{"compound": "orthorhombic TbTeI", "space_group": "Pmmn, No. 59", "method": "rev-vdW-DF2", "volume of the unit cell [Å³]": 227.3, "number of atoms in the cell": 6}
{"compound": "ZrGe2O6", "space_group": "P42/mnm", "method": "r²SCAN+rVV10", "volume of the unit cell [Å³]": 187.6, "number of formula units Z": 2, "volume per atom [Å³]": 10.42}